Computed values

crystal & case & functional & remark & net spin magnetisation per cell [μB] & highest spin magnetic moment among all atomic sites [μB] \\
\hline
Ruddlesden–Popper Sr3Ti2O7 & point defect P_{Ti}, 1-in-8 replacement & r²SCAN+D3(BJ)-ATM & doubtful: the moment doesn't fit the electron count, so bands are partly filled on this k-mesh & 0.751 & 0.150 \\